According to PET-MAD-S 1.6 (machine-learned potential), La3Sc3Hg2C2 (space group P-4m2) has a volume of the conventional unit cell of 230.5 Å³ and a number of atoms in the cell of 10.

According to r²SCAN, PdCuAg6 (space group Fmmm) has a conventional cell volume (Z = 4) of 521.2 Å³.

According to r²SCAN, Mg₂YIr₂ (space group I4/mmm) has a volume of the unit cell of 194.6 Å³ and a number of formula units Z of 2.

According to r2SCANh, ZnO₂ (space group Pa-3) has a conventional cell volume of 114.7 Å³ and a number of atoms in the cell of 12.

According to PBEsol, HfSi₂C₃ (space group I-4m2) has a volume of the conventional unit cell of 144.5 Å³ and a number of formula units Z of 2.

According to r²SCAN, PdSi₂₃O₄₈ (space group C2) has a conventional cell volume (144 atoms) of 1837 Å³ and a volume per atom of 12.76 Å³.

According to revTPSS, lacunar spinel GaV4Se8 (space group F-43m) has a unit cell volume (Z = 4) of 1039 Å³.

At the PBE+U level, weberite Na₂CuCrF₇ shows a unit cell volume of 577.3 Å³ and a number of atoms in the cell of 44.

According to r2SCAN+rVV10, GaP has a volume of the conventional unit cell (8 atoms) of 160.7 Å³.

According to WC, AlGaSb2 (space group P4/mmm) has a unit cell volume of 92.83 Å³ and a number of formula units Z of 1.

At the PBEsol level, Co₃Pt₃Al₂ (space group Fmmm) shows a unit cell volume of 414.7 Å³ and a number of atoms in the cell of 32.

At the LDA level, Sc3AuZn3Si2 (space group P-62m) shows a conventional cell volume (Z = 1) of 144.5 Å³.

According to HSE06, Bi2S3 (space group R-3c) has a volume of the unit cell (hexagonal axes) of 838.2 Å³ and a number of formula units Z of 6.

According to PBEsol, SrHgF₄ (space group Cmcm) has a unit-cell volume (Z = 4) of 435.8 Å³.

According to rev-vdW-DF2, B₂NP (space group P-6m2) has a unit cell volume (Z = 1) of 52.61 Å³.

According to r²SCAN, Sc₂SnN (space group P6₃/mmc) has a cell volume of 135.4 Å³ and a number of atoms in the cell of 8.